When SrY3Zn4 (space group P4/mmm) is calculated with DFT (r2SCAN), the 4d-projected local density of states at the Fermi level per eV per strontium atom is 0.68, the 4d-projected local density of states at the Fermi level per eV per yttrium atom is 1.11 and the 3d-projected local density of states at the Fermi level per eV per zinc atom is 0.013. We ran DFT (r2SCAN) on monoclinic Zr2Ni2Ge (space group C2/c, monoclinic) and found that its theoretical bandgap energy is 0.00 eV. We ran DFT (r2SCAN) on orthorhombic Sr4Pd3Ga (space group Pmm2, orthorhombic) and found that its mean atomic volume is 28.6 Å3/atom. When MgSnO3 (space group P21/m) (-0.8% uniaxial strain along [010]) is calculated with PET-OMat-S (machine-learned potential), the lowest zone-centre optic mode frequency (negative when imaginary) is 88.27 cm⁻¹. We ran DFT (r2SCAN) on trigonal VCrAlC (space group P-3m1, trigonal) and found that its largest sphere-integrated spin magnetisation is 1.33 μ_B. We ran DFT (r2SCAN) on Sc12TiAl3 (space group P4/mmm) and found that its elastic constant C11 is 99.2 GPa, its elastic constant C12 is 43.6 GPa, its elastic constant C13 is 46.2 GPa, its elastic constant C33 is 102 GPa, its elastic constant C44 is 50.8 GPa and its elastic constant C66 is 51.2 GPa. We ran DFT (r2SCAN) on monoclinic ordered AgBSe0.5S1.5 (space group C2, monoclinic) and found that its average on-site force constant of Ag is 51 N/m, its average on-site force constant of B is 194 N/m, its average on-site force constant of Se is 165 N/m and its average on-site force constant of S is 200 N/m. We ran r2SCAN+rVV10 with HSE06 band edges on the Fe(Sb) defect in tetragonal Ba2GeSb4S10 (space group P42/mbc, tetragonal) (8h site at (0.04, 0.84, 0)) and found that its number of unpaired spins in charge state +1 is 4, its number of unpaired spins in charge state 0 is 5, its number of unpaired spins in charge state -1 is 4 and its number of unpaired spins in charge state -3 is 4. We ran r2SCAN+U on trigonal Ba3MgPu2O9 (space group P-3m1, trigonal) and found that its size of the spin moment per plutonium atom with spin-orbit interaction included is 2.54 μ_B. When LaIn2Bi (space group P4/mmm) is calculated with r2SCAN+rVV10, the closest In–In contact distance is 3.37 Å and the minimum lanthanum–bismuth bond distance d_min is 3.37 Å. We ran r2SCAN+rVV10 on tetragonal MnAl2Te4 (space group I-42m, tetragonal) and found that its largest local magnetic moment (spin contribution) is 4.468 μ_B. We ran DFT (r2SCAN) on orthorhombic Cm4NiRh3 (space group Pmm2, orthorhombic) and found that its occupation number n_6d per Cm atom is 2.1, its band center ε_6d − EF of occupied Cm states is -2.41 eV, its occupation number n_5f per Cm atom is 7.1, its band center ε_5f − EF of occupied Cm states is -3.25 eV, its nickel 3d occupation number per atom is 8.9 and its mean energy of the filled nickel 3d states measured from the Fermi level is -1.68 eV. When a monoclinic Y2SiO5(10-1)/monoclinic HgCdO2(100) heterostructure is calculated with r2SCAN+rVV10 with HSE06 band edges, the band offset VBM(Y2SiO5) − VBM(HgCdO2) is -0.615 eV and the band offset CBM(Y2SiO5) − CBM(HgCdO2) is 4.09 eV. When rhombohedral Li2CaMgI6 (space group R3, rhombohedral) is calculated with DFT (r2SCAN), the C33 is 39.43 GPa, the C44 is 11.62 GPa, the VRH Poisson's ratio is 0.284, the polycrystalline P-wave velocity is 2.971 km/s, the shear sound speed (polycrystalline) is 1.631 km/s and the θD from elastic constants is 167.1 K. When K3Y2NpTe6 (space group C2/m) is calculated with r2SCAN+rVV10, the principal EFG component Vzz at the Y site is -0.088 ×10²¹ V/m² and the EFG asymmetry parameter η at the Y site is 0.55. When orthorhombic ScAlN2(110) [wurtzite (10-10)]/cubic AlP(110) is calculated with r2SCAN+rVV10, the work of separation is 1.41 J m⁻², the smallest cross-interface atomic separation is 1.75 Å and the interface dipole is -2.23 eV. When orthorhombic NaSr3Cl7 (space group Cmcm, orthorhombic) is calculated with r2SCAN + SOC, the valence-band spin splitting Δv is 0.00 meV, the coefficient α of the SOC-induced valence-band spin splitting is 0.00 eV Å, the conduction-electron spin splitting is 0.00 meV and the spin-splitting coefficient αCB is 0.00 eV Å. When tetragonal ordered Cs0.5Rb0.5CaSb (space group P4mm, tetragonal) is calculated with r2SCAN+rVV10, the hole effective mass in the ab plane is 3.0 mₑ and the hole mass parallel to the c-axis is 6.2 mₑ. When monoclinic IrPtSi2 (space group P21/c, monoclinic) ((2+2) SL) is calculated with DFT (r2SCAN), the formation energy per atom is -0.78 eV per atom. When monoclinic Sr8V6O19 (space group C2, monoclinic) is calculated with r2SCAN+U, the energy above hull (E_hull) is 6 meV atom⁻¹ and the ρ is 5.15 g/cm3. We ran DFT (PBEsol) on a (100) film of Ru2Co3 (about 11 Å thick ({211} on the underlying cubic axes), with Fe for the outermost Ru) (remark: doubtful) and found that its theoretical bandgap energy is 0.00 eV. When orthorhombic Y2Co3Ge5 (space group Ibam, orthorhombic) is calculated with r2SCAN + SOC, the MAE/V is 0.059 MJ/m³, the E_MCA is 0.059 meV per magnetic atom and the total spin magnetisation (μ₀M_spin) is 0.06 T. We ran DFT (r2SCAN) on BaSr4Nb5O15 (space group P4/mmm) and found that its bulk resistivity times mean free path along the axis where the product is largest is 17.7 ×10⁻¹⁶ Ω m². When the tetragonal Ti3TaIn2(110) surface (space group P4/mmm, tetragonal) (9.3 Å thick layer) is calculated with OFR2, the D(E) averaged from about 0.2 eV below to about 0.2 eV above EF is 1.406 states/eV per atom. When monoclinic ordered Mg0.2Zn0.8Se0.6Te0.4 (space group Cm, monoclinic) is calculated with DFT (r2SCAN), the mean atomic volume is 25.8 Å3/atom. We ran r2SCAN+rVV10 with HSE06 band edges on the F(Te) defect in rhombohedral SiAsTe3 (space group R-3, rhombohedral) (at the allowed chemical potentials that minimize its formation energy) (remark: further charges may be stable) and found that its defect formation energy E^f for a mid-gap Fermi level is 1.28 eV. We ran DFT (r2SCAN) on orthorhombic ordered Sr0.5Ca0.5PdSn2 (space group Amm2, orthorhombic) and found that its density of states at the Fermi energy is 0.32 per eV per atom. We ran DFT (r2SCAN) on the Ga(Si)-Al(Si) complex in low quartz (SiO2) and found that its binding energy of the complex for (Al(Si)-Ga(Si))[0] from Al(Si)[0] + Ga(Si)[0] (positive = bound) is 0.20 eV, its binding energy of the complex for (Al(Si)-Ga(Si))[−] from Al(Si)[−] + Ga(Si)[0] (positive = bound) is 0.47 eV and its binding energy of the complex for (Al(Si)-Ga(Si))[2−] from Al(Si)[−] + Ga(Si)[−] (positive = bound) is -1.27 eV. When the Si(Li) defect in orthorhombic LiSi2N3 (space group Cmc21, orthorhombic) is calculated with r2SCAN with HSE06 band edges, the charge-state transition level (0/−) referenced to the VBM is 4.49 eV, the charge-state transition level (0/−) under the CBM is 2.02 eV, the charge-state transition level (−/2−) referenced to the VBM is 4.55 eV, the charge-state transition level (−/2−) under the CBM is 1.96 eV, the charge-state transition level (2−/3−) referenced to the VBM is 5.62 eV and the charge-state transition level (2−/3−) under the CBM is 0.89 eV. When triclinic C12H12CdN4O5S (space group P-1, triclinic) is calculated with r2SCAN+rVV10, the theoretical bandgap energy is 3.03 eV. When tetragonal Sr2IrSnN (space group P4/mmm, tetragonal) is calculated with DFT (r2SCAN), the reflectivity at 450 nm is 40 %, the reflectivity at 550 nm is 45 %, the reflectivity at 633 nm is 66 % and the reflectivity at 650 nm is 68 %. When rhombohedral BaCdSbI (space group R-3m, rhombohedral) is calculated with r2SCAN+rVV10, the conduction-band effective mass parallel to the ab plane is 0.076 mₑ.